First-principles data

HfZrO4 in Pc, Si_Hf–Sr_Hf center, an ordered alloy / DFT-r2SCAN (remark: the host may rearrange around Si_Hf–Sr_Hf(0)) / Eb for Si_Hf^{0} + Sr_Hf^{0} -> (Si_Hf–Sr_Hf)^{0} (isolated defects minus complex): 1.72 eV
bixbyite In2O3, Ge_In–Mg_In center / PBE0 / Eb for Ge_In^{+1} + Mg_In^{0} -> (Ge_In–Mg_In)^{+1} (isolated defects minus complex): 0.19 eV / Eb for Ge_In^{+1} + Mg_In^{-1} -> (Ge_In–Mg_In)^{0} (isolated defects minus complex): 0.40 eV
β-Si3N4, Al_Si–O_N center / DFT-HSE06 / Eb for p-type limit, EF = Ev (isolated defects minus complex): 0.74 eV / Eb for EF = Ev + Eg/2 (isolated defects minus complex): 1.34 eV
monoclinic HfO2, Sc_Hf–V_O center / DFT-HSE06 / Eb for Sc_Hf^{0} + V_O^{+2} -> (Sc_Hf–V_O)^{+2} (isolated defects minus complex): 0.59 eV / Eb for Sc_Hf^{-1} + V_O^{+2} -> (Sc_Hf–V_O)^{+1} (isolated defects minus complex): 0.91 eV / Eb for Sc_Hf^{-1} + V_O^{+1} -> (Sc_Hf–V_O)^{0} (isolated defects minus complex): 0.50 eV / Eb for Sc_Hf^{-1} + V_O^{0} -> (Sc_Hf–V_O)^{-1} (isolated defects minus complex): 0.00 eV / Eb for Sc_Hf^{-1} + V_O^{-1} -> (Sc_Hf–V_O)^{-2} (isolated defects minus complex): -0.25 eV
α-quartz GeO2 in P3121, F_O–Si_Ge center / DFT-r2SCAN / Eb for F_O^{+1} + Si_Ge^{0} -> (F_O–Si_Ge)^{+1} (isolated defects minus complex): 0.08 eV
HfSiO4 in I41/amd, N_O–V_O center / DFT-r2SCAN / Eb for N_O^{+1} + V_O^{+2} -> (N_O–V_O)^{+3} (isolated defects minus complex): -0.17 eV / Eb for N_O^{0} + V_O^{+2} -> (N_O–V_O)^{+2} (isolated defects minus complex): 0.48 eV / Eb for N_O^{-1} + V_O^{+2} -> (N_O–V_O)^{+1} (isolated defects minus complex): 1.15 eV / Eb for N_O^{-1} + V_O^{0} -> (N_O–V_O)^{-1} (isolated defects minus complex): 0.31 eV / Eb for N_O^{-1} + V_O^{-2} -> (N_O–V_O)^{-3} (isolated defects minus complex): -0.48 eV
3C-SiC in F-43m, B_C–V_C center / DFT-HSE06 / Eb for p-type limit, EF = Ev (isolated defects minus complex): 0.31 eV / Eb for EF = Ev + Eg/2 (isolated defects minus complex): 1.15 eV / Eb for n-type limit, EF = Ec (isolated defects minus complex): 0.64 eV / Eb for neutral pair from neutral constituents (isolated defects minus complex): 2.02 eV
alpha-Al2O3 in R-3c, C_Al–Zr_Al center / DFT-HSE06 (remark: C_Al–Zr_Al(-3) has rearranged away from the named sites; the host may rearrange around C_Al–Zr_Al(-3); the host may rearrange around C_Al(-3)) / Eb for C_Al^{-3} + Zr_Al^{0} -> (C_Al–Zr_Al)^{-3} (isolated defects minus complex): 2.90 eV
quartz (SiO2) in P3221, Mg_Si–Cu_i center / PBE0 (remark: the host may rearrange around Mg_Si–Cu_i(-3); Mg_Si–Cu_i(-3) may not be converged; Mg_Si–Cu_i can rearrange into a lower defect; the host may rearrange around Cu_i(-1)) / Eb for Mg_Si^{-2} + Cu_i^{-1} -> (Mg_Si–Cu_i)^{-3} (isolated defects minus complex): -0.42 eV
wurtzite GaN in P63mc, Sc_Ga–V_Ga center / DFT-r2SCAN (remark: Sc_Ga–v_Ga can rearrange into a lower defect) / Eb for Sc_Ga^{0} + V_Ga^{+1} -> (Sc_Ga–V_Ga)^{+1} (isolated defects minus complex): -0.08 eV / Eb for Sc_Ga^{0} + V_Ga^{0} -> (Sc_Ga–V_Ga)^{0} (isolated defects minus complex): 0.03 eV / Eb for Sc_Ga^{0} + V_Ga^{-1} -> (Sc_Ga–V_Ga)^{-1} (isolated defects minus complex): 0.16 eV / Eb for Sc_Ga^{0} + V_Ga^{-2} -> (Sc_Ga–V_Ga)^{-2} (isolated defects minus complex): 0.20 eV / Eb for Sc_Ga^{0} + V_Ga^{-3} -> (Sc_Ga–V_Ga)^{-3} (isolated defects minus complex): 0.24 eV
β-Ga2O3 in C2/m, Ca on Ga's site next to Zn on Ga's site / DFT-HSE06 / Eb for Ca_Ga^{0} + Zn_Ga^{0} -> (Ca_Ga–Zn_Ga)^{0} (isolated defects minus complex): 0.39 eV / Eb for Ca_Ga^{-1} + Zn_Ga^{0} -> (Ca_Ga–Zn_Ga)^{-1} (isolated defects minus complex): 0.17 eV / Eb for Ca_Ga^{-1} + Zn_Ga^{-1} -> (Ca_Ga–Zn_Ga)^{-2} (isolated defects minus complex): -0.40 eV